compound  space group  system  functional  remark  result
BInIr2  Imm2, no. 44  -  DFT (r2SCAN)  -  imaginary dielectric function ε2 (interband only) at 3 eV 12; imaginary dielectric function ε2 (interband only) at 5 eV 12
Br10Ca3Fr4  I4/mmm, no. 139  -  r2SCAN+rVV10  -  electron DOS mass mde 0.38 mₑ; Nc at 300 K 5.9e+18 cm^-3; ΔE to next CB 0.38 eV; hole mass 4.2 mₑ; mdh* 8.7 mₑ; effective valence band density of states (300 K) 6.4e+20 cm^-3
Al2Nb5Ni  I4/mcm, no. 140  spin-orbit: if heavy  DFT (r2SCAN)  -  α²F-weighted log-average phonon energy from r2SCAN, including any correction for SOC 16.8 meV; clean-limit λL (r2SCAN, SOC-corrected where applicable) 94 nm; r2SCAN superconducting coherence length in the clean limit, including any spin-orbit correction 163 nm; r2SCAN Fermi-surface spread of the superconducting gap Δk, including any spin-orbit correction 52 %; r2SCAN λ⟨ω²⟩ with spin-orbit correction where applied 218 meV²
CoRh2Ti3  P4/mmm, no. 123  -  DFT (r2SCAN)  doubtful  min. optical phonon freq. at Γ (imag. as negative) 78.08 cm-1
MnO12Rb2U3  R-3m, no. 166  -  r2SCAN+U  -  hull distance 45 meV per atom; ρ 6.08 g/cm^3
N7Ru2Sr5  P-1, no. 2  -  DFT (r2SCAN)  -  antiferromagnetic transition temperature 59 K; mean-field critical temperature 194 K; Curie-Weiss temperature θCW -68 K
O7Pu2Rb2Sr  I4/mmm, no. 139  -  DFT (r2SCAN)  -  electron effective mass 7.60 mₑ
Se3SiY  P21/c, no. 14  temperature: 300 K  DFT (r2SCAN)  -  CV per unit volume 1.55 MJ/(m³ K); cubic anharmonicity of the forces at classical thermal amplitudes as a percentage of the harmonic term 17